Calculated properties

[r²SCAN+rVV10] Ba3SiS5 (Pnma, orthorhombic): barium 5p occupation number per atom = 6.0, Ba 5p-band center vs. VBM (occupied states) = -12.09 eV, silicon 3p occupation number per atom = 2.3, sulfur 3p occupation number per atom = 5.1, S 3p-band center vs. VBM (occupied states) = -1.93 eV